Calculated properties

B4LaRh6Y [Pmmm] by DFT (r2SCAN) => Rh–B nearest-neighbor distance 2.21 Å, Y–Rh nearest-neighbor distance 3.10 Å, dNN(La–La) 3.12 Å